Computed values

Cu2PdF6 (C2/c)
functional: r²SCAN
gap slope with pressure: -82.1 meV/GPa
computed gap slope with log volume: 1.28 eV
computed least direct gap slope with log volume: 0.98 eV
log moment slope with log volume: -0.04
hydrostatic bulk modulus: 15.6 GPa

SiO2 (P6322)
functional: r²SCAN
gap slope with pressure: 43.2 meV/GPa
computed gap slope with log volume: -1.44 eV
computed least direct gap slope with log volume: -1.89 eV
hydrostatic bulk modulus: 33.3 GPa
measured: SiO2 (amorphous, fused silica): bulk modulus = 36.6 GPa

Li2WO4-IV (C2/c)
functional: r²SCAN
gap slope with pressure: 27.4 meV/GPa
computed gap slope with log volume: -2.16 eV
computed least direct gap slope with log volume: -2.38 eV
hydrostatic bulk modulus: 78.8 GPa

Cs2ZnRu(CN)6 (Fm-3m)
functional: r²SCAN
gap slope with pressure: 17.3 meV/GPa
computed gap slope with log volume: -1.07 eV
computed least direct gap slope with log volume: -1.21 eV
hydrostatic bulk modulus: 61.6 GPa

CsBiNb2O7 (Pmc21)
functional: r²SCAN
gap slope with pressure: -13.0 meV/GPa
computed gap slope with log volume: 0.80 eV
computed least direct gap slope with log volume: -1.02 eV
hydrostatic bulk modulus: 61.3 GPa

antifluorite K2PtCl6 (Fm-3m)
functional: r2SCAN+rVV10
gap slope with pressure: -87.3 meV/GPa
computed gap slope with log volume: 1.90 eV
computed least direct gap slope with log volume: 1.90 eV
hydrostatic bulk modulus: 21.7 GPa

Ti7O13 (P-1)
functional: r2SCAN+U
gap slope with pressure: -20.4 meV/GPa
computed gap slope with log volume: 3.97 eV
log moment slope with log volume: 0.26
hydrostatic bulk modulus: 194 GPa

DyCl3 (Cmcm)
functional: r2SCAN+rVV10
remark: 4f levels left out
gap slope with pressure: -118 meV/GPa
computed gap slope with log volume: 2.98 eV
computed least direct gap slope with log volume: 1.97 eV
hydrostatic bulk modulus: 25.3 GPa

YCu2O4 (C2/c)
functional: r²SCAN
gap slope with pressure: -4.6 meV/GPa
computed gap slope with log volume: 0.79 eV
computed least direct gap slope with log volume: 0.65 eV
log moment slope with log volume: 0.18
hydrostatic bulk modulus: 170 GPa

DyBi2O4Cl (P4/mmm)
functional: r²SCAN
remark: 4f levels left out
gap slope with pressure: -20.2 meV/GPa
computed gap slope with log volume: 1.42 eV
computed least direct gap slope with log volume: 2.24 eV
hydrostatic bulk modulus: 70.2 GPa

Ba3Ge6O12N2 (P-3)
functional: r²SCAN
gap slope with pressure: 33.0 meV/GPa
computed gap slope with log volume: -2.15 eV
hydrostatic bulk modulus: 64.9 GPa

Ni(ClO4)2 (R-3)
functional: r2SCAN+rVV10
gap slope with pressure: 23.3 meV/GPa
computed gap slope with log volume: -0.55 eV
computed least direct gap slope with log volume: -0.56 eV
log moment slope with log volume: 0.00
hydrostatic bulk modulus: 23.6 GPa

ordered SnSe0.5S1.5 (P-1)
functional: r2SCAN+rVV10
gap slope with pressure: -180 meV/GPa
computed gap slope with log volume: 4.33 eV
hydrostatic bulk modulus: 24.1 GPa

Ca2Pb (Pnma)
functional: r²SCAN
gap slope with pressure: -128 meV/GPa
computed gap slope with log volume: 3.74 eV
computed least direct gap slope with log volume: 3.74 eV
hydrostatic bulk modulus: 29.3 GPa

Sr2Cu(BO3)2 (P21/c)
functional: r²SCAN
gap slope with pressure: 1.5 meV/GPa
computed gap slope with log volume: -0.11 eV
computed least direct gap slope with log volume: -1.58 eV
log moment slope with log volume: 0.04
hydrostatic bulk modulus: 77.3 GPa

CeB2O4Cl (P-1)
functional: r2SCAN+U
gap slope with pressure: -5.9 meV/GPa
computed gap slope with log volume: 0.44 eV
computed least direct gap slope with log volume: 0.48 eV
log moment slope with log volume: 0.04
hydrostatic bulk modulus: 73.8 GPa

La3AlTiS7 (P63)
functional: r²SCAN
gap slope with pressure: -14.3 meV/GPa
computed gap slope with log volume: 0.85 eV
computed least direct gap slope with log volume: 0.72 eV
log moment slope with log volume: 0.05
hydrostatic bulk modulus: 59.3 GPa

TiVO3 (R-3)
functional: r2SCAN+U
gap slope with pressure: -11.7 meV/GPa
computed gap slope with log volume: 2.21 eV
computed least direct gap slope with log volume: 1.75 eV
log moment slope with log volume: 0.58
hydrostatic bulk modulus: 189 GPa

NaCr5Se8 (C2/m)
functional: r²SCAN
gap slope with pressure: -34.6 meV/GPa
computed gap slope with log volume: 1.70 eV
computed least direct gap slope with log volume: 1.54 eV
log moment slope with log volume: 0.37
hydrostatic bulk modulus: 49.1 GPa

C12H14N6O (Cc)
functional: r2SCAN+rVV10
gap slope with pressure: -80.3 meV/GPa
computed gap slope with log volume: 0.92 eV
computed least direct gap slope with log volume: 0.93 eV
hydrostatic bulk modulus: 11.4 GPa

KNdTe4 (P4/nbm)
functional: r2SCAN+rVV10
remark: 4f levels left out
gap slope with pressure: -20.4 meV/GPa
computed gap slope with log volume: 0.56 eV
computed least direct gap slope with log volume: 1.46 eV
hydrostatic bulk modulus: 27.3 GPa

CaZrSiO5 (C2/c)
functional: r²SCAN
gap slope with pressure: 7.0 meV/GPa
computed gap slope with log volume: -0.75 eV
computed least direct gap slope with log volume: -1.12 eV
hydrostatic bulk modulus: 107 GPa

Sr3SnS4 (I4/mmm)
functional: r2SCAN+rVV10
gap slope with pressure: -49.8 meV/GPa
computed gap slope with log volume: 2.79 eV
computed least direct gap slope with log volume: 2.69 eV
hydrostatic bulk modulus: 56.1 GPa

Ba4CaZr5O15 (P4/m)
functional: r²SCAN
gap slope with pressure: 14.9 meV/GPa
computed gap slope with log volume: -2.45 eV
hydrostatic bulk modulus: 164 GPa